Computed values

1. La3AuO (space group #63): r²SCAN+rVV10 atomization energy per atom 5.45 eV per atom, mass per unit volume 8.40 g/cm^3, E_form (SOC) -1.592 eV per atom
2. Sr2Ca5 (space group #15): r2SCAN meta-GGA atomization energy per atom 1.99 eV per atom, mass per unit volume 1.89 g/cm^3
3. H2SI2 (space group #14): r²SCAN+rVV10 atomization energy per atom 2.23 eV per atom, mass per unit volume 3.65 g/cm^3, E_form (SOC) -0.100 eV per atom
4. Ba2Se2S (space group P-1): AFQMC atomization energy per atom 4.184 eV per atom
5. Li2LaNpO2Se2 (space group P4mm): r2SCAN meta-GGA atomization energy per atom 5.33 eV per atom, mass per unit volume 6.51 g/cm^3, E_form (SOC) -2.530 eV per atom
6. K3NiH5 (space group P4/mbm): r2SCAN meta-GGA atomization energy per atom 2.36 eV per atom, mass per unit volume 2.04 g/cm^3
7. KNaNpSe3 (space group #11): r²SCAN+rVV10 atomization energy per atom 4.06 eV per atom, mass per unit volume 5.28 g/cm^3, E_form (SOC) -1.546 eV per atom
8. Na3UNp2N6 (space group #12): r2SCAN meta-GGA atomization energy per atom 5.02 eV per atom, mass per unit volume 8.03 g/cm^3, E_form (SOC) -1.210 eV per atom
9. Si39BC39As (space group #8): r2SCAN meta-GGA atomization energy per atom 6.36 eV per atom
10. Ba2Sr3Ca4 (space group #12): r2SCAN meta-GGA atomization energy per atom 1.95 eV per atom, mass per unit volume 2.47 g/cm^3
11. Zr2CoAs2 (space group P63/mmc): r2SCAN meta-GGA atomization energy per atom 5.39 eV per atom, mass per unit volume 7.45 g/cm^3
12. AgCN (space group #183): AFQMC atomization energy per atom 4.621 eV per atom